Calculated properties

formula; symmetry; system; method; remark; result; expt.
La5Rh3Al2; I213; -; r²SCAN; -; "aluminum 3p occupation number per atom 2.0; band center ε_3p − EF of occupied Al states -2.16 eV"; -
C15 ZrMo₂; Fd3̄m, #227; -; r2SCAN, from the Fermi surface; -; directionally averaged Drude plasma energy 5.09 eV; -
TiSn₂S₆; P3̄1m, #162; freestanding sheet, layer count 1; r2SCAN+D3(BJ); -; cleavage energy Ecl 0.3 J m⁻²; -
Ag₂SnTeS₂; Cmc2₁, #36; -; r2SCAN+SOC; The undoped crystal's own electrons and holes change the coefficient by 10 μV/K or more up to 10¹⁸ per cm³ at 600 K and up to 10¹⁹ at 900 K, and the second set's often at heavier doping and lower temperature too. Those values, of which some even have their sign reversed, hang on the gap, and on giving electrons and holes the same relaxation time. r2SCAN usually makes a gap too narrow. HSE06 gives these bands a gap of 1.06 eV; "intrinsic σ/τ along c at room temperature 7.2e-05 ×10¹⁸ per Ω m s; intrinsic σ/τ along c at 600 K 0.034 ×10¹⁸ per Ω m s; intrinsic σ/τ along c at 900 K 0.33 ×10¹⁸ per Ω m s"; -
a-Ag–Se (24 at.% Ag and 76 at.% Se); -; -; r2SCAN+rVV10; a learned potential made the glass; "density 5.663 g/cc; E-modulus 25.367 GPa; CN_avg 3.410; avg. bond length 2.594 Å; formation energy 0.054 eV/atom"; -
AgPu(PO4)2; P-1; -; r2SCAN+U; -; "Ag-site Vzz -4.85 ×10²¹ V/m²; electric field gradient asymmetry η at the silver nucleus 0.33; P-site Vzz -2.43 ×10²¹ V/m²; electric field gradient asymmetry η at the phosphorus nucleus 0.75"; -
C₈H₈INO₄S; P1̄, #2; -; r2SCAN+rVV10; -; ΔHf -0.3 eV/atom; -
Rb₂Co₂PaO₆; Cm, #8; -; r2SCAN+U; -; Js 0.060 T; -
La₂NiGa₆; Fm3̄m, #225; -; r²SCAN; -; K0 82 GPa; -
amorphous silicon titanium tellurium oxide (Si₀.₃₅Ti₀.₀₇Te₀.₅₈O₂); -; -; r2SCAN+rVV10; a learned potential made the glass; "ε∞ 3.66; static dielectric constant 14.0"; -
Nb14ZnSn; P4/mmm; -; r²SCAN; -; "Zn-site Vzz -0.67 ×10²¹ V/m²; electric field gradient asymmetry η at the zinc nucleus 0.00; size of the Zn NMR quadrupolar coupling CQ 1.96 MHz; highest Zn NQR frequency 0.589 MHz; Sn-site Vzz 0.15 ×10²¹ V/m²; electric field gradient asymmetry η at the tin nucleus 0.00"; -
Hf₃P₄; R3̄m, #166; -; r2SCAN+rVV10; -; "density 8.13 g/cc; cohesive energy Ec 6.01 eV/atom; DOS at the Fermi level 0.336 per eV per atom"; -
Ti₄In₃; P6/mmm, #191; -; MS0; -; volume per atom 19 A^3/atom; -
interface between Pb(111) and LaAlO₃(101̄4); -; -; r2SCAN+rVV10; this method failed a lab check: a work of adhesion's change between two substrates; "interface separation energy 0.50 J m⁻²; work of adhesion (lesser of the work of separation and twice the metal surface energy) 0.50 J m⁻²; contact angle θ 86 deg"; -
ordered Ge₀.₄₃₇₅Si₀.₅₆₂₅; Pm, #6; Sn_Ge defect, under growth conditions most conducive to the defect, on the 1a site at (0.63, 0, 0.63); r2SCAN with HSE06 band edges; -; formation energy E_f of the defect with charge 0 for a Fermi level at the top of the valence band 0.44 eV; -
Nb₉B₂N₈; P6̄m2, #187; (202̄1)-oriented surface; r²SCAN; -; surface energy σ 2.7 J m⁻²; -
Fr2CaBr2Cl2; I4/mmm; -; r2SCAN+rVV10; -; "Fr-site Vzz -0.146 ×10²¹ V/m²; electric field gradient asymmetry η at the francium nucleus 0.00; Ca-site Vzz 0.24 ×10²¹ V/m²; electric field gradient asymmetry η at the calcium nucleus 0.00; size of the Ca NMR quadrupolar coupling CQ 0.237 MHz; highest Ca NQR frequency 0.051 MHz"; -
cadmium selenide; P6₃mc, #186; Gd_Cd defect, 2a (0, 0, 0); r2SCAN+rVV10 with HSE06 band edges; "further charges may be stable; 4f levels left out"; "trap level Et − Ev (0/+1) 1.54 eV; trap depth Ec − Et (0/+1) 0.02 eV"; -
HfVSn₄; I4/mcm, #140; -; r²SCAN; -; theoretical Eg^SOC 0.00 eV; -
La₂AgSn₃; Fmmm, #69; -; r²SCAN; -; "Ag–Sn nearest-neighbor distance 2.64 Å; La–Sn nearest-neighbor distance 3.48 Å"; -
ordered Hg₀.₁₂₅Cd₀.₈₇₅Te; F4̄3m, #216; -; r2SCAN+rVV10; -; "average on-site force constant of Hg 62 N/m; average on-site force constant of Cd 76 N/m; average on-site force constant of Te 105 N/m"; -
antiferroelectric orthorhombic lead hafnate; -; -; B3LYP; -; low-frequency dielectric constant 112; static permittivity = 390 (300 K, at 100 kHz)
Rb₂CuMnSe₄; Fddd, #70; -; r2SCAN+SOC; -; "m_orb(Cu) for M ∥ b 0.022 μ_B; m_orb(Mn) for M ∥ b 0.016 μ_B; m_orb(Se) for M ∥ b 0.002 μ_B; orbital moment μL of Cu for spins parallel to the c axis 0.020 μ_B; orbital moment μL of Mn for spins parallel to the c axis 0.016 μ_B; orbital moment μL of Se for spins parallel to the c axis 0.001 μ_B"; -
Ti₂RuO₆; I4₁/amd, #141; -; r²SCAN; -; volume per atom 12 A^3/atom; -